{"compound": "HfCo6As4", "space_group": "P-6m2", "method": "r2SCAN", "average atomic basin volume of hafnium from Bader analysis [Å3]": 13.5, "average atomic basin volume of cobalt from Bader analysis [Å3]": 11.0, "average atomic basin volume of arsenic from Bader analysis [Å3]": 15.6}
{"compound": "CoNiPtTi", "space_group": "Pmmm, No. 47", "method": "r2SCAN", "average atomic basin volume of titanium from Bader analysis [Å3]": 8.8, "average atomic basin volume of cobalt from Bader analysis [Å3]": 11.8, "average atomic basin volume of nickel from Bader analysis [Å3]": 11.8, "average atomic basin volume of platinum from Bader analysis [Å3]": 18.5}
{"compound": "AuO6PdPt2", "space_group": "Cmmm, No. 65", "method": "r2SCAN", "average atomic basin volume of palladium from Bader analysis [Å3]": 15.7, "average atomic basin volume of platinum from Bader analysis [Å3]": 12.9, "average atomic basin volume of gold from Bader analysis [Å3]": 16.5, "average atomic basin volume of oxygen from Bader analysis [Å3]": 9.9}
{"compound": "BiCuPd2", "space_group": "P4/mmm, No. 123", "method": "r2SCAN", "average atomic basin volume of palladium from Bader analysis [Å3]": 17.5, "average atomic basin volume of copper from Bader analysis [Å3]": 12.3, "average atomic basin volume of bismuth from Bader analysis [Å3]": 20.8}